{"formula": "Ni₅Pd₄Fe₄", "sg": "I4/m", "xc": "PET-OMat-S (machine-learned potential)", "volume [Å³/atom]": 13}